First-principles data

compound  space group  theory  result
cubic CaCo3V4O12  Im-3, cubic  DFT-r2SCAN  volume of the conventional unit cell (40 atoms) 392.8 Å³
Mg2SiO4  P-3m1  SevenNet-0+D3(BJ) (machine-learned potential)  volume of the conventional unit cell (Z = 2) 146.3 Å³
triclinic Ag2ZnSiSSe3  P1, triclinic  DFT-PBEsol  unit cell volume 179.3 Å³; number of atoms in the cell 8
monoclinic BaMg3Si4O12  C2, monoclinic  DFT-r2SCAN  unit cell volume 461.2 Å³; number of atoms in the cell 40; volume per atom 11.53 Å³
wurtzite magnesium telluride  P63mc, hexagonal  DFT-PBEsol  unit-cell volume (Z = 2) 133.6 Å³; volume per atom 33.41 Å³
orthorhombic La2Mn5C4  Fmmm, orthorhombic  DFT-PBE  cell volume 524.0 Å³; number of formula units Z 4
tetragonal RbAlSe2  I4/mcm, tetragonal  DFT (LDA)  cell volume V 413.7 Å³; number of atoms in the cell 16
rhombohedral hafnium disulfide (HfS2)  R-3m, rhombohedral  optB88-vdW  conventional cell volume (hexagonal axes, Z = 3) 204.4 Å³
MgGe3Se6  R3  r²SCAN+rVV10  conventional cell volume (hexagonal axes, Z = 3) 715.2 Å³; volume per atom 23.84 Å³
trigonal SnSSe  P-3m1, trigonal  DFT (LDA)  unit-cell volume (6 atoms) 137.8 Å³
alpha2-Ti3Ga  -  PET-MAD-S 1.6 (machine-learned potential)  cell volume (Z = 2) 130.0 Å³
rhombohedral cesium hexabromoniobate(V) (CsNbBr6)  R-3m, rhombohedral  SCAN+rVV10  unit cell volume (hexagonal axes) 879.3 Å³; number of formula units Z 3
hexagonal Ir6Sn5B2  P-62m, hexagonal  DFT-r2SCAN  cell volume 214.9 Å³; number of formula units Z 1
tetragonal NdBi2O4Cl  P4/mmm, tetragonal  DFT-PBE  unit cell volume 144.5 Å³; number of atoms in the cell 8; volume per atom 18.06 Å³
C15 CaAl2  Fd-3m, cubic  DFT-r2SCAN  volume of the unit cell 505.7 Å³; number of atoms in the cell 24; volume per atom 21.07 Å³
hexagonal GdEu2Rh7B2  P63/mmc, hexagonal  PBE+U  unit-cell volume 393.4 Å³; number of atoms in the cell 24
orthorhombic Ag8GaAl4  Amm2, orthorhombic  DFT-r2SCAN  volume of the conventional unit cell (Z = 2) 434.5 Å³
AuS  P21/c  DFT-PBEsol  unit-cell volume 158.8 Å³; number of atoms in the cell 8
monoclinic In4Sn3PbTe4  Pm, monoclinic  rVV10  unit cell volume (12 atoms) 457.5 Å³
orthorhombic Fe3Pt  Pmmm, orthorhombic  DFT-r2SCAN  volume of the conventional unit cell (Z = 1) 51.84 Å³
triclinic CsS3  P-1, triclinic  r²SCAN+rVV10  unit cell volume 482.4 Å³; number of atoms in the cell 16
monoclinic MnTi2O6  P21/c, monoclinic  DFT-r2SCAN  cell volume V (18 atoms) 180.0 Å³
monoclinic FePd4Pt4  C2/m, monoclinic  EAM (force field)  unit cell volume 258.2 Å³; number of atoms in the cell 18; volume per atom 14.35 Å³
orthorhombic indium vanadate  -  r²SCAN+rVV10  unit cell volume (24 atoms) 320.2 Å³; volume per atom 13.34 Å³